DFT results

| formula | symmetry | case | theory | result | experiment |
|---|---|---|---|---|---|
| TaNiH<sub>3</sub> (tantalum nickel hydride) | Cmcm | element: H | a learned potential, harmonic, at constant volume, on a structure that the potential relaxed and DFT didn't | MLIP harmonic C<sub>V</sub>(298 K) 60.0 J/(mol K) | - |
| Ca3SbN | Pm-3m | - | r²SCAN+rVV10, harmonic | upper bound over lower bound of the lowest forbidden phonon frequency range (DFT-r2SCAN, 1 if there is none) 1; zero-point energy (r2SCAN) 38.7 meV atom⁻¹; r2SCAN vibrational entropy at 298 K 149.0 J/(mol K); harmonic heat capacity C<sub>V</sub> at 298 K (r2SCAN) 113.0 J/(mol K) | - |
| ScSrSiH | P-6m2 | temperature: 300 | self-consistent phonons (a learned potential corrected by r²SCAN, on DFT's structure as the potential relaxed it when warm) | F<sub>vib</sub>(300 K, SCPH, r2SCAN-corrected MLIP) 20.3 meV atom⁻¹; S<sub>vib</sub> (300 K, SCPH, r2SCAN-corrected MLIP) 101.6 J/(mol K); dynamical stabilization temperature (SCPH, r2SCAN-corrected potential) 0.0 K | - |
| K<sub>4</sub>CdP<sub>2</sub> (potassium cadmium phosphide) | R-3m | element: K | r²SCAN+rVV10, harmonic, at constant volume | harmonic heat capacity C<sub>V</sub> at 298 K (r2SCAN) 167.3 J/(mol K) | - |
| Ta<sub>3</sub>Co<sub>2</sub>Si (tantalum cobalt silicide) | Fd-3m | - | PET-OMat, by thermodynamic integration | melting point predicted by a universal machine-learning interatomic potential 1500 K; latent heat of fusion (universal MLIP) 97.2 kJ/mol; volume change on melting (universal potential) 2.7 % | - |
| V<sub>7</sub>O<sub>15</sub> (vanadium oxide) | P1 | - | a learned potential, harmonic, on a structure that the potential relaxed and DFT didn't | edge ratio ν<sub>high</sub>/ν<sub>low</sub> of the lowest-lying vibrational band gap predicted by an ML potential (1 for a gapless spectrum) 1.08; MLIP zero-point energy E<sub>ZPE</sub> 75.8 meV atom⁻¹; harmonic lattice entropy at 298 K from ML force field phonons 407 J/(mol K) | - |
| ZrTi<sub>3</sub>H<sub>4</sub> (zirconium titanium hydride) | Pmmm | element: H | a learned potential, harmonic, at constant volume, on a structure that the potential relaxed and DFT didn't | MLIP harmonic C<sub>V</sub>(298 K) 99.2 J/(mol K) | - |
| B1 strontium telluride (SrTe) | - | - | PET-OMAD-S (machine-learned potential) | mean linear thermal expansivity at 300 K 14.00 10⁻⁶/K; Grüneisen parameter at 300 K 1.228; heat capacity at 300 K under constant pressure 49.70 J/(mol K); entropy S at T = 298.15 K 92.08 J/(mol K) | - |
| KYO<sub>2</sub> (potassium yttrium oxide) | R-3m | - | PET-OMAD-S (machine-learned potential) | frequency of the lowest Γ-point optical mode (negative values denote imaginary frequencies) 102.2 cm⁻¹; mean linear thermal expansivity at 300 K 14.41 10⁻⁶/K; CTE perpendicular to c at 300 K 6.975 10⁻⁶/K; linear thermal expansion coefficient parallel to the c axis at 300 K 29.29 10⁻⁶/K; Grüneisen parameter at 300 K 1.555; heat capacity at 300 K under constant pressure 88.12 J/(mol K) | - |
| SrPd intermetallic | Cmcm | - | DFT-PBEsol | frequency of the lowest Γ-point optical mode (negative values denote imaginary frequencies) 82.32 cm⁻¹; mean linear thermal expansivity at 300 K 14.87 10⁻⁶/K; Grüneisen parameter at 300 K 1.243; heat capacity at 300 K under constant pressure 50.14 J/(mol K); entropy S at T = 298.15 K 91.34 J/(mol K) | - |
| bromine pentafluoride (BrF5) | I4 | - | r²SCAN+rVV10, harmonic | upper bound over lower bound of the lowest forbidden phonon frequency range (DFT-r2SCAN, 1 if there is none) 2.36; zero-point energy (r2SCAN) 56.9 meV atom⁻¹; r2SCAN vibrational entropy at 298 K 166.2 J/(mol K) | - |
| calcium metasilicate (CaSiO3) | Cmcm | - | a learned potential, harmonic, at constant volume, on a structure that the potential relaxed and DFT didn't | MLIP harmonic C<sub>V</sub>(298 K) 85.0 J/(mol K) | CaSiO3 (wollastonite, P-1): heat capacity = 85.3 J/(mol K) (298 K) |
| Sc<sub>4</sub>Ir<sub>7</sub>Si<sub>6</sub> (scandium iridium silicide) | Im-3m | - | PBEsol, harmonic | upper bound over lower bound of the lowest phononic bandgap from DFT-PBEsol (taken as 1 without a gap) 1.23; PBEsol zero-point energy 40.8 meV atom⁻¹; phonon entropy at 298 K calculated with the PBEsol functional 479 J/(mol K); harmonic C<sub>v</sub>(298 K) from PBEsol 381 J/(mol K) | - |
| rock-salt scandium monoselenide (ScSe) | - | - | PET-OMAD-S (machine-learned potential) | mean linear thermal expansivity at 300 K 10.24 10⁻⁶/K; Grüneisen parameter at 300 K 1.481; heat capacity at 300 K under constant pressure 47.54 J/(mol K); entropy S at T = 298.15 K 64.02 J/(mol K) | - |
| half-Heusler NiZrGe | F-43m | - | DFT-PBEsol | frequency of the lowest Γ-point optical mode (negative values denote imaginary frequencies) 218.1 cm⁻¹; mean linear thermal expansivity at 300 K 7.803 10⁻⁶/K; Grüneisen parameter at 300 K 1.528; heat capacity at 300 K under constant pressure 69.96 J/(mol K); entropy S at T = 298.15 K 85.29 J/(mol K); double refraction (n<sub>e</sub> − n<sub>o</sub>) 0.000 | - |
| Sc<sub>3</sub>BSn | Pm-3m | - | PET-OMAD-S (machine-learned potential) | frequency of the lowest Γ-point optical mode (negative values denote imaginary frequencies) 127.0 cm⁻¹; mean linear thermal expansivity at 300 K 8.437 10⁻⁶/K; Grüneisen parameter at 300 K 1.145; heat capacity at 300 K under constant pressure 109.95 J/(mol K); entropy S at T = 298.15 K 139.50 J/(mol K) | - |